First-principles data

(0001)-oriented hexagonal Ca3AgAl3Ge2 surface (space group P-62m), outermost layer Ca3Ag, subsurface Al3Ge2; r2SCAN; work function 3.42 eV
cubic ScCrO3 (space group P2_13); r2SCAN+U; gap slope with pressure 4.6 meV/GPa; computed gap slope with log volume -0.94 eV; log moment slope with log volume 0.28; hydrostatic bulk modulus 203 GPa
monoclinic Au6InGe2 (space group C2/m); r2SCAN; mean Bader basin volume (Au) 21.4 Å³; mean Bader basin volume (In) 18.2 Å³; mean Bader basin volume (Ge) 15.8 Å³
monoclinic Ca2Pd2Sn3 (space group C2/m); r2SCAN; states at the Fermi level per eV per atom of its element (Ca 3d) 0.39; states at the Fermi level per eV per atom of its element (Pd 4d) 0.18; states at the Fermi level per eV per atom of its element (Sn 5s) 0.053; states at the Fermi level per eV per atom of its element (Sn 5p) 0.40
tetragonal YScCu2 (space group P4/mmm); PET-MAD-S 1.6 (machine-learned potential); shear modulus (Hill average) 35.68 GPa; Young's modulus (Hill average) 92.63 GPa; elastic constant C11 122.3 GPa; elastic constant C12 55.04 GPa; elastic constant C13 51.15 GPa; elastic constant C33 128.6 GPa
triclinic CoMn2Ti3(PO4)6 (space group P1); r2SCAN+U; electron density of states mass 14 m_e; effective density of conduction states at 300 K 1.3e+21 per cm³; distance to the next conduction band of its spin 0.09 eV; distance to the conduction bottom of the other spin 0.00 eV; hole density of states mass 15 m_e; effective density of valence states at 300 K 1.4e+21 per cm³
BaCaBi3 (space group Pnna), (310) surface; r2SCAN+rVV10 (remark: perhaps lowered by a distortion); surface energy 0.58 J/m²
tetragonal MnF3 (space group P4_2/mnm); HSE06; sizes of the largest moments within atomic spheres (Mn) 3.29 μB [measured: MnF3 (monoclinic, C2/c): ordered moment = 4 μB (for Mn, neutron diffraction)]
monoclinic ordered Zr0.5Ti0.5Te2 (space group P2/m); r2SCAN+rVV10; volume 29.1 Å³ per atom
Fm-3m Ag(100) on R-3m ScAlCO(10-11); r2SCAN+rVV10; shortest distance across 2.24 Å; interface dipole 1.52 eV
D022 Pd3In, 5 GPa; vdW-DF2; volume 17.4 Å³ per atom
orthorhombic TiNi2Pt (space group Cmcm); r2SCAN; resistivity times mean free path along worst axis 74.9 ×10⁻¹⁶ Ω m²